DFT results

DFT (r2SCAN) run on tetragonal CrPd5Bi (P4/mmm, no. 123) finished: energy above the convex hull = 27 meV/atom, energy of cohesion = 3.93 eV per atom, DOS(EF) = 0.73 per eV per atom, unenhanced Sommerfeld coefficient γ = 12.04 mJ/(mol K²), density ρ = 10.92 g cm⁻³, formation energy with SOC = -0.156 eV per atom
DFT (r2SCAN) run on monoclinic Ca3Au8Sn3 (C2/m, no. 12) finished: energy above the convex hull = 13 meV/atom, energy of cohesion = 3.66 eV per atom, DOS(EF) = 0.37 per eV per atom, unenhanced Sommerfeld coefficient γ = 12.2 mJ/(mol K²), density ρ = 11.01 g cm⁻³, formation energy with SOC = -0.560 eV per atom
DFT (r2SCAN) run on Ba8Au3Si43 (R32) finished: energy above the convex hull = 25 meV/atom, energy of cohesion = 4.45 eV per atom, DOS(EF) = 0.37 per eV per atom, unenhanced Sommerfeld coefficient γ = 47.5 mJ/(mol K²), density ρ = 4.27 g cm⁻³, formation energy with SOC = -0.251 eV per atom
DFT (r2SCAN) run on trigonal HfNb3Fe8 (P3m1, no. 156) finished: energy above the convex hull = 9 meV/atom, energy of cohesion = 5.32 eV per atom, DOS(EF) = 0.80 per eV per atom, unenhanced Sommerfeld coefficient γ = 22.8 mJ/(mol K²), density ρ = 8.98 g cm⁻³, formation energy with SOC = -0.078 eV per atom